Calculated properties

With HSE06, we obtain for P replacing Ge or Si at the interface between Ge and the Si(111) substrate (incorporated dose: 1.95x10^14 at/cm2) an E_seg (from bulk Si) of 0.02 eV, an E_seg (from bulk Ge) of -0.31 eV and a partition energy ΔE_part (in Ge relative to in Si) of 0.33 eV. Calculations on Ge substituting for Si at the NiSi(100)/Si(111) interface (incorporated dose: 1.3x10^14 at/cm2) with HSE06 (remark: the contact is strongly strained; an idealized interface; the same calculation in r2SCAN failed its lab check) yield an E_seg (from bulk Si) of -0.01 eV, an interface segregation energy with respect to a bulk-like site in NiSi of -0.37 eV and a partition energy in NiSi relative to Si of 0.36 eV. Calculations on the GaAs/Ge(110) heterojunction with Zn replacing an interfacial Ge atom (incorporated dose: 1.46x10^14 at/cm2) with r2SCAN yield an E_seg (from bulk Ge) of -0.16 eV. Calculations on C in place of As or P at the interface of In0.5Al0.5As on InP(001) (0.72×10¹⁴ per cm²) with r2SCAN yield an interface segregation energy with respect to a bulk-like site in InP of -0.31 eV and an interface segregation energy with respect to a bulk-like site in In0.5Al0.5As of 0.18 eV. Calculations on interfacial Si occupying Ga or In lattice sites in the In0.5Ga0.5P/GaAs(001) heterostructure (incorporated dose: 1.56x10^14 at/cm2) with r2SCAN yield an interface segregation energy with respect to a bulk-like site in GaAs of -0.14 eV, an interface segregation energy with respect to a bulk-like site in In0.5Ga0.5P of 0.13 eV and a ΔE for solute transfer (bulk GaAs → bulk In0.5Ga0.5P) of -0.27 eV. With r2SCAN, we obtain for sulfur substituted for germanium or silicon at the interface of Si0.75Ge0.25 grown on Si(110) (incorporated dose: 1.19x10^14 at/cm2) (remark: the alloy is an ordered stand-in) an E_seg (from bulk Si) of -0.09 eV, an interface segregation energy with respect to a bulk-like site in Si0.75Ge0.25 of 0.03 eV and a partition energy in Si0.75Ge0.25 relative to Si of -0.12 eV. With r2SCAN, we obtain for C substituting for Ge at the NiGe(010)/Ge(001) interface (incorporated dose: 0.78x10^14 at/cm2) (remark: an idealized interface; this method failed its lab check) an E_seg (from bulk Ge) of -0.78 eV and an interface segregation energy with respect to a bulk-like site in NiGe of -1.07 eV.